* zinc blende BN, boron-vacancy-assisted migration of boron-site zirconium, q = -2: r2SCAN migration barrier for 3D diffusion 5.18 eV
* Cd<sub>4</sub>NaP<sub>3</sub> (R-3m): r²SCAN with spin–orbit coupling (remark: The undoped crystal's own electrons and holes change the coefficient by 10 μV/K or more up to 10¹⁸ per cm³ at 600 K and up to 10¹⁹ at 900 K, and the second set's often at heavier doping and lower temperature too. Those values, of which some even have their sign reversed, hang on the gap, and on giving electrons and holes the same relaxation time. r2SCAN usually makes a gap too narrow. HSE06 gives these bands a gap of 0.65 eV) intrinsic σ/τ at 300 K 0.00084 ×10¹⁸ per Ω m s, intrinsic σ/τ at 600 K 0.091 ×10¹⁸ per Ω m s, intrinsic σ/τ at 900 K 0.54 ×10¹⁸ per Ω m s
* Sn<sub>5</sub>GaCo<sub>3</sub> (C2/m): r2SCAN EFG V<sub>zz</sub> (Ga) -16.2 ×10²¹ V/m², Ga-site field-gradient asymmetry parameter 0.87, absolute value of the nuclear quadrupole coupling constant of gallium 67.1 MHz, maximum gallium nuclear quadrupole resonance (NQR) frequency 37.5 MHz
* δ-NbN (100)/MgTe (10-10) interface: r²SCAN+rVV10 shortest interfacial contact distance 2.11 angstrom, interface dipole Δ -1.31 eV
* SnCuAg<sub>2</sub> (P4/mmm), on the lattice of Pd2CuSn: HSE06 calculated energy band gap 0.00 eV
* RbPd2F5 (Imma), at 300 K: r2SCAN frequency below which phonons contribute 50% of κ<sub>L</sub> 56 cm⁻¹, frequency below which phonons contribute 90% of κ<sub>L</sub> 308 cm⁻¹
* CsMg2Cu2As3 (Pmmm), at 1.5 GPa: PBEsol DOS near E<sub>F</sub> (about ±0.2 eV) 0.429 states/eV per atom
* Ir<sub>4</sub>FeRu (Pmmm), (110) slab, 6.5 Å film: HSE06 (remark: doubtful) WF 5.17 eV